Simulation summary

Within HSE06 with spin–orbit coupling, CB electrons in bismuth telluride Bi2Te3 (space group R3m, rhombohedral) is found to have a peak thermoelectric power factor per relaxation time at 300 K of 5.4 ×10¹⁰ W/(m K² s), a peak thermoelectric power factor per relaxation time at 600 K of 11 ×10¹⁰ W/(m K² s) and a peak thermoelectric power factor per relaxation time at 900 K of 19 ×10¹⁰ W/(m K² s).
Hole carriers in thallium dysprosium sulfide TlDyS2 (space group R-3m, rhombohedral) was studied in r2SCAN with spin–orbit coupling, where its peak thermoelectric power factor per relaxation time at 300 K equals 2.9 ×10¹⁰ W/(m K² s), its peak thermoelectric power factor per relaxation time at 600 K equals 7.9 ×10¹⁰ W/(m K² s) and its peak thermoelectric power factor per relaxation time at 900 K equals 15 ×10¹⁰ W/(m K² s).
Within HSE06 with spin–orbit coupling, hole carriers in indium sulfide In2S3 (space group I41/amd, tetragonal) is found to have a peak thermoelectric power factor per relaxation time at 300 K of 9.6 ×10¹⁰ W/(m K² s), a peak thermoelectric power factor per relaxation time at 600 K of 12 ×10¹⁰ W/(m K² s) and a peak thermoelectric power factor per relaxation time at 900 K of 13 ×10¹⁰ W/(m K² s).
Hole carriers in SiTe2 (space group P21/c, monoclinic) was studied in r2SCAN with spin–orbit coupling (remark: The undoped crystal's own electrons and holes change the coefficient by 10 μV/K or more up to 10¹⁸ per cm³ at 900 K, and the second set's often at heavier doping and lower temperature too. Those values hang on the gap, and on giving electrons and holes the same relaxation time. r2SCAN usually makes a gap too narrow. HSE06 gives these bands a gap of 1.17 eV), where its peak thermoelectric power factor per relaxation time at 600 K equals 21 ×10¹⁰ W/(m K² s) and its peak thermoelectric power factor per relaxation time at 900 K equals 29 ×10¹⁰ W/(m K² s).
Within r2SCAN with spin–orbit coupling, hole carriers in HPC-Bi2O3 is found to have a peak thermoelectric power factor per relaxation time at 300 K of 13 ×10¹⁰ W/(m K² s), a peak thermoelectric power factor per relaxation time at 600 K of 19 ×10¹⁰ W/(m K² s) and a peak thermoelectric power factor per relaxation time at 900 K of 25 ×10¹⁰ W/(m K² s).
Hole carriers in La2Te4O11 (space group C2/c, monoclinic) was studied in r2SCAN with spin–orbit coupling, where its peak thermoelectric power factor per relaxation time at 900 K equals 9.2 ×10¹⁰ W/(m K² s).
Within r2SCAN with spin–orbit coupling, CB electrons in Sc2Rh5SiB2 (space group P4/mbm, tetragonal) (remark: The undoped crystal's own electrons and holes change the coefficient by 10 μV/K or more up to 10²¹ per cm³ at 300 K, up to 10²¹ at 600 K and up to 10²¹ at 900 K, and the second set's often at heavier doping and lower temperature too. Those values hang on the overlap, and on giving electrons and holes the same relaxation time. r2SCAN can close a real gap. HSE06 gives these bands no gap) is found to have a peak thermoelectric power factor per relaxation time at 300 K of 2.3 ×10¹⁰ W/(m K² s), a peak thermoelectric power factor per relaxation time at 600 K of 9.6 ×10¹⁰ W/(m K² s) and a peak thermoelectric power factor per relaxation time at 900 K of 20 ×10¹⁰ W/(m K² s).
Within HSE06 with spin–orbit coupling, hole carriers in zinc gallium oxide Zn2Ga2O5 (space group R3m, rhombohedral) is found to have a peak thermoelectric power factor per relaxation time at 300 K of 20 ×10¹⁰ W/(m K² s), a peak thermoelectric power factor per relaxation time at 600 K of 39 ×10¹⁰ W/(m K² s) and a peak thermoelectric power factor per relaxation time at 900 K of 52 ×10¹⁰ W/(m K² s).
Hole carriers in Ba3SrSb2O9 (space group P-1, triclinic) was studied in r2SCAN with spin–orbit coupling (remark: The holes are so heavy that they may hop rather than move in bands, which the calculation assumes), where its peak thermoelectric power factor per relaxation time at 300 K equals 4.7 ×10¹⁰ W/(m K² s).
Holes in stannite Cu2CdSiTe4 (space group I-42m) was studied in HSE06 with spin–orbit coupling, where its maximum PF/τ at 600 K with a Seebeck coefficient of at least 100 μV/K in magnitude equals 17 ×10¹⁰ W/(m K² s) and its maximum PF/τ at 900 K with a Seebeck coefficient of at least 100 μV/K in magnitude equals 36 ×10¹⁰ W/(m K² s).
CB electrons in strontium lanthanum aluminum oxide SrLaAl3O7 (space group Cmm2, orthorhombic) was studied in r2SCAN with spin–orbit coupling, where its peak thermoelectric power factor per relaxation time at 300 K equals 2.8 ×10¹⁰ W/(m K² s), its peak thermoelectric power factor per relaxation time at 600 K equals 6.8 ×10¹⁰ W/(m K² s) and its peak thermoelectric power factor per relaxation time at 900 K equals 8.9 ×10¹⁰ W/(m K² s).
CB electrons in silver copper aluminum telluride AgCuAl2Te4 (space group I-42m, tetragonal) was studied in HSE06 with spin–orbit coupling, where its peak thermoelectric power factor per relaxation time at 300 K equals 6.0 ×10¹⁰ W/(m K² s), its peak thermoelectric power factor per relaxation time at 600 K equals 25 ×10¹⁰ W/(m K² s) and its peak thermoelectric power factor per relaxation time at 900 K equals 51 ×10¹⁰ W/(m K² s).